Calculated properties

PdNi2Si2 in P4/mbm was studied in hybrid DFT (HSE06), where its volume of the unit cell equals 118.6 Å³ and its number of atoms in the cell equals 10. Within DFT (r2SCAN), rhombohedral MgAl2ZrN4 in R-3m is found to have a volume of the unit cell (hexagonal axes) of 269.0 Å³ and a number of atoms in the cell of 24. rhombohedral MgIn2N2 in R-3m was studied in r²SCAN+rVV10, where its volume of the unit cell (hexagonal axes, 15 atoms) equals 216.3 Å³ and its volume per atom equals 14.42 Å³. Within DFT (r2SCAN), cubic Cu2MgO4 in Fd-3m is found to have a volume of the unit cell (Z = 8) of 570.6 Å³. Within PET-OMat-S (machine-learned potential), Mn2Sn in I4/mmm is found to have a volume of the unit cell of 98.56 Å³ and a number of formula units Z of 2. rhombohedral TlTi4S8 in R-3m was studied in DFT (r2SCAN), where its volume of the unit cell (hexagonal axes) equals 952.8 Å³ and its number of atoms in the cell equals 39. rhombohedral ordered Ga0.8Al0.2P in R3m was studied in PET-MAD-S 1.6+D3(BJ) (machine-learned potential), where its volume of the unit cell (hexagonal axes) equals 599.6 Å³ and its number of atoms in the cell equals 30. hexagonal ZrAgIn in P63/mmc was studied in DFT (r2SCAN), where its volume of the unit cell (Z = 2) equals 122.6 Å³ and its volume per atom equals 20.43 Å³. hexagonal Mg3RuNi2In3 in P-62m was studied in DFT (r2SCAN), where its volume of the unit cell equals 154.0 Å³ and its number of atoms in the cell equals 9. double perovskite Cs2NaYF6 was studied in hybrid DFT (HSE06), where its volume of the unit cell equals 757.6 Å³, its number of formula units Z equals 4 and its volume per atom equals 18.94 Å³. Within DFT (PBEsol), TaZr2MoP4 in Pmm2 is found to have a volume of the unit cell of 131.4 Å³ and a number of atoms in the cell of 8. tetragonal Hf4Fe3Zn in P4/mmm was studied in DFT (PBEsol), where its volume of the unit cell equals 124.0 Å³ and its number of formula units Z equals 1.